First-principles data

| Compound | Symmetry | Functional | Result |
|---|---|---|---|
| Br8CsFe2Na | P-1, #2 | r²SCAN+U+rVV10 | nearest neighbours (Fe–Br) 2.34 Å; nearest neighbours (Na–Br) 2.88 Å; nearest neighbours (Cs–Br) 3.60 Å |
| Ba3Ga2Ge4In2 | P-3m1, #164 | r2SCAN meta-GGA | nearest neighbours (Ga–Ge) 2.59 Å; nearest neighbours (In–Ge) 2.69 Å; nearest neighbours (Ba–Ge) 3.32 Å; nearest neighbours (Ba–Ga) 3.47 Å |
| Na5AuO2Se | P4/mmm | r2SCAN meta-GGA | nearest neighbours (Au–O) 2.00 Å; nearest neighbours (Na–O) 2.26 Å; nearest neighbours (Na–Se) 3.06 Å |
| As7Pd12Y2 | P-3, #147 | r2SCAN meta-GGA | nearest neighbours (Pd–As) 2.45 Å; nearest neighbours (Y–As) 3.12 Å |
| HRbS3 | P21, #4 | r²SCAN+rVV10 | nearest neighbours (H–S) 1.42 Å; nearest neighbours (S–S) 2.06 Å; nearest neighbours (Rb–S) 3.28 Å |
| RhPtZn2 | P4/mmm | r2SCAN meta-GGA | nearest neighbours (Pt–Zn) 2.61 Å; nearest neighbours (Rh–Zn) 2.61 Å |
| CuSr4 | Pm-3m, #221 | r2SCAN meta-GGA | nearest neighbours (Sr–Cu) 3.08 Å; nearest neighbours (Sr–Sr) 4.36 Å |
| (C3H6O)(Br2) | C2/c, #15 | r²SCAN+rVV10 | nearest neighbours (C–H) 1.09 Å; nearest neighbours (C–O) 1.23 Å; nearest neighbours (Br–Br) 2.36 Å |
| Ca3CuIn3Ge2 | P-62m | r2SCAN meta-GGA | nearest neighbours (Cu–In) 2.83 Å; nearest neighbours (In–Ge) 2.84 Å; nearest neighbours (Ca–Cu) 3.06 Å |
| In5MgPt3 | C2/c, #15 | r2SCAN meta-GGA | nearest neighbours (Pt–In) 2.74 Å; nearest neighbours (Mg–Pt) 2.76 Å |
| AgAl3Ca3Sn2 | P-62m, #189 | r2SCAN meta-GGA | nearest neighbours (Ag–Al) 2.82 Å; nearest neighbours (Al–Sn) 2.90 Å; nearest neighbours (Ca–Ag) 3.05 Å |
| GaNi3Rh3 | R-3, #148 | r2SCAN meta-GGA | nearest neighbours (Ni–Ni) 2.51 Å; nearest neighbours (Rh–Ga) 2.55 Å |
| Au6Cr2Pd | C2/m, #12 | r2SCAN meta-GGA | nearest neighbours (Au–Au) 2.78 Å; nearest neighbours (Cr–Au) 2.82 Å; nearest neighbours (Pd–Au) 2.82 Å |
| Ag6F12Sb | R-3, #148 | r2SCAN meta-GGA | nearest neighbours (Sb–F) 1.90 Å; nearest neighbours (Ag–F) 2.21 Å |
| Ba6Se4Te | Cmcm, #63 | r²SCAN+rVV10 | nearest neighbours (Ba–Se) 3.20 Å; nearest neighbours (Ba–Te) 3.51 Å |
| BiTeO4 | C2/c | r2SCAN meta-GGA | nearest neighbours (Te–O) 2.03 Å; nearest neighbours (Bi–O) 2.15 Å |